Calculated properties

Q: What does DFT (r2SCAN) give for ordered NiGe0.5Si0.5 [Pmn2_1, orthorhombic]?
A: The superconducting temperature at other mu star (0.10) is 0.00 K and the superconducting temperature at other mu star (0.16) is 0.00 K.